Q: What does r2SCAN+rVV10 give for LiBaMn3N3 (space group P4/nmm)?
A: The crystallographic density Dx is 5.72 g/cm3 and the cohesive energy of the solid is 4.25 eV/atom.

Task: estimate the r2SCAN meta-GGA result for Ca₂SnS₄ (space group Pnma).
Answer: crystallographic density Dx 2.89 g/cm3, decomposition energy ΔEd (compound minus competing phases) 1 meV atom⁻¹ and cohesive energy of the solid 4.36 eV/atom
Measurements on it find a density of 2.9256 g/cm³ (orthorhombic, calculated from X-ray cell).

Q: What does GGA-PBE give for zinc-blende GaN (space group F-43m)?
A: The crystallographic density Dx is 5.91 g/cm3, the decomposition energy ΔEd (compound minus competing phases) is 5 meV atom⁻¹ and the cohesive energy of the solid is 4.39 eV/atom.
When GaN (F-43m) is measured, the density is 6.095 g/cm³ (zincblende). When GaN (P63mc) is measured, the cohesive energy is 206 kcal/mol.

Task: estimate the r2SCAN+rVV10 result for K3Au3Bi2 (space group Pmmn).
Answer: crystallographic density Dx 7.03 g/cm3, decomposition energy ΔEd (compound minus competing phases) 77 meV atom⁻¹ and cohesive energy of the solid 2.74 eV/atom

Task: estimate the r2SCAN meta-GGA result for HfAuAl (space group Pnma).
Answer: crystallographic density Dx 12.39 g/cm3, cohesive energy of the solid 5.05 eV/atom and electronic density of states at the Fermi level N(EF) 0.42 per eV per atom

Q: What does r2SCAN+rVV10 give for SrSbF5 (space group Pbcm)?
A: The crystallographic density Dx is 4.79 g/cm3, the decomposition energy ΔEd (compound minus competing phases) is -38 meV atom⁻¹ and the cohesive energy of the solid is 4.62 eV/atom.

Q: What does r2SCAN meta-GGA give for LiMnP (space group P4/nmm)?
A: The crystallographic density Dx is 3.26 g/cm3 and the cohesive energy of the solid is 3.49 eV/atom.
When it is measured, the density is 3.05 g/cm³ (LiMnP type, measured density).

Task: estimate the r2SCAN meta-GGA result for FeN (space group F4̄3m).
Answer: crystallographic density Dx 5.30 g/cm3 and cohesive energy of the solid 4.88 eV/atom

Q: What does r2SCAN meta-GGA give for cubic LaCoO₃?
A: The crystallographic density Dx is 7.31 g/cm3 and the cohesive energy of the solid is 5.91 eV/atom.
When LaCoO3 (perovskite, R-3c) is measured, the density is 7.3 g/cm³ (from unit-cell volume).

Task: estimate the r2SCAN meta-GGA result for MnBi2 (space group I4/mcm).
Answer: crystallographic density Dx 10.37 g/cm3, decomposition energy ΔEd (compound minus competing phases) 123 meV atom⁻¹, cohesive energy of the solid 2.50 eV/atom and electronic density of states at the Fermi level N(EF) 0.46 per eV per atom

Task: estimate the r2SCAN meta-GGA result for Cu₃Ir₄O₁₂ (space group Im3̄).
Answer: crystallographic density Dx 9.55 g/cm3, cohesive energy of the solid 4.70 eV/atom and electronic density of states at the Fermi level N(EF) 0.69 per eV per atom

Task: estimate the r2SCAN meta-GGA result for Rh3Pt2Ge3 (space group Pbam).
Answer: crystallographic density Dx 12.77 g/cm3, cohesive energy of the solid 5.33 eV/atom and electronic density of states at the Fermi level N(EF) 0.38 per eV per atom